PrMg2 (Fd-3m) was studied in r2SCAN, where its closest Mg–Mg contact distance equals 3.08 Å and its first-neighbor distance r(Pr–Mg) equals 3.61 Å. Within r2SCAN, triberyllium diphosphide (P42/nmc, no. 137) is found to have a first-neighbor distance r(Be–P) of 2.15 Å. Hf5Rh6Pd (Immm) was studied in r2SCAN, where its first-neighbor distance r(Hf–Rh) equals 2.67 Å and its first-neighbor distance r(Hf–Pd) equals 2.87 Å. Within r2SCAN, Na2Y2HfS6 (C2/m) is found to have a first-neighbor distance r(Hf–S) of 2.56 Å, a first-neighbor distance r(Y–S) of 2.72 Å and a first-neighbor distance r(Na–S) of 2.88 Å. Gd6Al2GeS14 (P3, no. 143) was studied in r2SCAN, where its first-neighbor distance r(Ge–S) equals 2.19 Å, its first-neighbor distance r(Al–S) equals 2.21 Å and its first-neighbor distance r(Gd–S) equals 2.75 Å. C14H18MgO6 (P21/c, no. 14) was studied in r2SCAN+rVV10, where its first-neighbor distance r(H–C) equals 1.08 Å, its first-neighbor distance r(C–O) equals 1.25 Å, its closest C–C contact distance equals 1.43 Å and its first-neighbor distance r(Mg–O) equals 2.04 Å. Within r2SCAN, ordered Ta1.5Nb0.5Mn (P4/mmm, no. 123) is found to have a first-neighbor distance r(Ta–Mn) of 2.66 Å and a first-neighbor distance r(Ta–Nb) of 2.85 Å. YAu2Si2 (I4/mmm, no. 139) was studied in r2SCAN, where its closest Si–Si contact distance equals 2.29 Å, its first-neighbor distance r(Au–Si) equals 2.54 Å and its first-neighbor distance r(Y–Si) equals 3.21 Å. Within r2SCAN, SbP4O12 (P21) is found to have a first-neighbor distance r(P–O) of 1.45 Å and a first-neighbor distance r(Sb–O) of 2.02 Å. Mg3WIr4 (P4/mmm) was studied in r2SCAN, where its first-neighbor distance r(Mg–Ir) equals 2.65 Å and its first-neighbor distance r(W–Ir) equals 2.65 Å. Within r2SCAN, Ca6Zn2N (P21/c, no. 14) is found to have a first-neighbor distance r(Ca–N) of 2.40 Å and a first-neighbor distance r(Ca–Zn) of 3.08 Å. KPH2S4 (I222, no. 23) was studied in r2SCAN, where its first-neighbor distance r(H–S) equals 1.67 Å, its first-neighbor distance r(P–S) equals 2.06 Å and its first-neighbor distance r(K–S) equals 3.30 Å. Sr2CaAu (Pnma, no. 62) was studied in r2SCAN, where its first-neighbor distance r(Ca–Au) equals 2.97 Å and its first-neighbor distance r(Sr–Au) equals 3.24 Å. Within r2SCAN, BaPd3Sn (Imma, no. 74) is found to have a first-neighbor distance r(Pd–Sn) of 2.64 Å and a first-neighbor distance r(Ba–Pd) of 3.31 Å. Within r2SCAN, Pd3Pt2Ga2 (C2/m, no. 12) is found to have a first-neighbor distance r(Pt–Ga) of 2.56 Å and a first-neighbor distance r(Pd–Ga) of 2.58 Å. Within r2SCAN+U+rVV10, K3Ti2Cl9 (Cmc21, no. 36) is found to have a first-neighbor distance r(Ti–Cl) of 2.31 Å and a first-neighbor distance r(K–Cl) of 3.19 Å. Within r2SCAN+U, AgMgMnCl6 (P-31c, no. 163) is found to have a first-neighbor distance r(Mn–Cl) of 2.45 Å, a first-neighbor distance r(Mg–Cl) of 2.50 Å and a first-neighbor distance r(Ag–Cl) of 2.68 Å. MgAu6Zn12 (R-3) was studied in r2SCAN, where its first-neighbor distance r(Au–Zn) equals 2.61 Å, its closest Zn–Zn contact distance equals 2.61 Å and its first-neighbor distance r(Mg–Au) equals 2.75 Å. Cr5Rh6Ir (Immm, no. 71) was studied in r2SCAN, where its first-neighbor distance r(Cr–Rh) equals 2.64 Å and its first-neighbor distance r(Cr–Ir) equals 2.66 Å. ScMgCuAu (F-43m, no. 216) was studied in r2SCAN, where its first-neighbor distance r(Mg–Cu) equals 2.82 Å, its first-neighbor distance r(Sc–Au) equals 2.82 Å and its first-neighbor distance r(Sc–Cu) equals 2.82 Å. Within r2SCAN, Pd2SnBi (Pmmn) is found to have a first-neighbor distance r(Pd–Sn) of 2.71 Å and a first-neighbor distance r(Pd–Bi) of 2.85 Å. Within r2SCAN, Cu3ZnAl2 (Imma, no. 74) is found to have a first-neighbor distance r(Cu–Al) of 2.54 Å and a first-neighbor distance r(Cu–Zn) of 2.55 Å. ordered Mg0.5Hg0.5Te (Pmn21, no. 31) was studied in r2SCAN+rVV10, where its first-neighbor distance r(Mg–Te) equals 2.78 Å and its first-neighbor distance r(Hg–Te) equals 2.82 Å. Within r2SCAN, Nd2Mn3Cu9As7 (P-6, no. 174) is found to have a first-neighbor distance r(Cu–As) of 2.44 Å, a first-neighbor distance r(Mn–As) of 2.60 Å and a first-neighbor distance r(Nd–As) of 3.03 Å. Y4PtZn3 (P4/mmm, no. 123) was studied in r2SCAN, where its first-neighbor distance r(Y–Pt) equals 3.02 Å and its first-neighbor distance r(Y–Zn) equals 3.05 Å. Within r2SCAN, Ca5LaMg4 (P4/mmm, no. 123) is found to have a first-neighbor distance r(Ca–Mg) of 3.42 Å and a first-neighbor distance r(Ca–La) of 3.87 Å. Y2AgGa3 (Cm) was studied in r2SCAN, where its closest Ga–Ga contact distance equals 2.54 Å, its first-neighbor distance r(Ag–Ga) equals 2.59 Å, its first-neighbor distance r(Y–Ag) equals 3.07 Å and its first-neighbor distance r(Y–Ga) equals 3.07 Å. AgRhTe4 (P2/m) was studied in r2SCAN+rVV10, where its first-neighbor distance r(Rh–Te) equals 2.65 Å and its first-neighbor distance r(Ag–Te) equals 2.74 Å. Within r2SCAN, BaSrZn2O2Te2 (P3m1) is found to have a first-neighbor distance r(Zn–O) of 1.89 Å, a first-neighbor distance r(Sr–O) of 2.52 Å, a first-neighbor distance r(Ba–O) of 2.56 Å and a first-neighbor distance r(Zn–Te) of 2.68 Å. Ca4U2O9 (P-3c1, no. 165) was studied in r2SCAN+U, where its first-neighbor distance r(U–O) equals 2.10 Å and its first-neighbor distance r(Ca–O) equals 2.33 Å. Within r2SCAN, Y3RuPd2 (P4/mmm) is found to have a first-neighbor distance r(Y–Ru) of 2.94 Å and a first-neighbor distance r(Y–Pd) of 3.00 Å. Within r2SCAN+U, Mg2Cr2O7 (C2/m, no. 12) is found to have a first-neighbor distance r(Cr–O) of 1.69 Å and a first-neighbor distance r(Mg–O) of 2.04 Å.